Calculated properties

Ca(N<sub>3</sub>)<sub>2</sub> in Fddd by r²SCAN => avg. on-site spring constant k of Ca 94 N/m, avg. on-site spring constant k of N 715 N/m